{"formula": "PbZnF6", "sg": "R-3", "case": "T = 300 K", "xc": "DFT-r2SCAN", "lattice thermal conductivity (a) [W/(m K)]": 3.7, "lattice thermal conductivity (b) [W/(m K)]": 3.7, "lattice thermal conductivity (c) [W/(m K)]": 5.3}
{"formula": "CaGe", "sg": "Cmcm", "case": "biaxial ε_∥ = +3%, (001) plane", "xc": "DFT-HSE06", "lowest optical phonon at the zone centre (negative if imaginary) [cm⁻¹]": 69.13}
{"formula": "Ag3Hg2In3Te8", "sg": "P-4", "xc": "DFT-r2SCAN", "net magnetic moment [μB per atom]": 0.0}
{"formula": "glassy TiO2", "case": "Ba on the Ti site, site-to-site average", "xc": "DFT-HSE06", "remark": "this method missed its lab check; a learned potential made the glass", "vertical level above valence band (charge -1 to -2) [eV]": 2.86, "vertical level below conduction band (charge -1 to -2) [eV]": 1.38}
{"formula": "TbMn2O5", "sg": "Pbam", "xc": "r2SCAN+U", "remark": "4f levels left out; 4f moments left out", "gap slope with pressure [meV/GPa]": 6.4, "calculated gap slope with log volume [eV]": -1.10, "calculated least direct gap slope with log volume [eV]": -1.03, "log moment slope with log volume": 0.29, "hydrostatic bulk modulus [GPa]": 172}
{"formula": "Sc8Fe2Rh", "sg": "C2/m", "xc": "DFT-r2SCAN", "net magnetic moment [μB per atom]": 0.0}
{"formula": "Cu2CdGeSe3S", "sg": "Cm", "xc": "r2SCAN+SOC", "remark": "The undoped crystal's own electrons and holes change the coefficient by 10 μV/K or more up to 10¹⁹ per cm³ at 600 K and up to 10²⁰ at 900 K, and the second set's often at heavier doping and lower temperature too. Those values, of which some even have their sign reversed, hang on the gap, and on giving electrons and holes the same relaxation time. r2SCAN usually makes a gap too narrow. HSE06 gives these bands a gap of 0.97 eV", "undoped Seebeck coefficient with scattering by density of states (300 K) [μV/K]": -436, "undoped Seebeck coefficient with scattering by density of states (600 K) [μV/K]": -197, "undoped Seebeck coefficient with scattering by density of states (900 K) [μV/K]": -126}
{"formula": "Hf2CrN3", "sg": "Immm", "case": "biaxial ε_∥ = -0.75%, (001) plane", "xc": "DFT-HSE06", "volume [Å³ per atom]": 11}
{"formula": "Ni0.875Mg0.125TiO3", "sg": "R-3", "case": "random solid solution", "xc": "DFT-HSE06", "calculated band gap [eV]": 4.3}
{"formula": "interface of In0.8125Al0.125Ga0.0625As with In0.25Al0.75As0.25Sb0.75 on In0.875Al0.125As(001)", "xc": "HSE06+SOC", "electron barrier from the first layer into the second [eV]": 1.18, "hole barrier from the first layer into the second [eV]": -0.338, "calculated first layer's gap [eV]": 0.559, "calculated second layer's gap [eV]": 1.40}
{"formula": "SrCaAg2AsP", "sg": "P-3m1", "xc": "DFT-HSE06", "lattice constant a [Å]": 4.447, "lattice constant c [Å]": 16.11, "density [g/cm³]": 5.410, "mean distance to the nearest neighbour [Å]": 2.790, "shortest distance from Sr to its first shell of neighbours [Å]": 3.292, "longest distance from Sr to its first shell of neighbours [Å]": 3.378}
{"formula": "Bi2Se2S", "sg": "Pnma", "case": "N on the S site, in the growth environment that most promotes this defect", "xc": "r2SCAN+rVV10 with HSE06 band edges", "formation energy with Fermi level at valence band top (charge +3) [eV]": 1.54, "formation energy with Fermi level at valence band top (charge +2) [eV]": 1.94, "formation energy with Fermi level at valence band top (charge +1) [eV]": 2.48, "formation energy with Fermi level at valence band top (charge -1) [eV]": 3.59}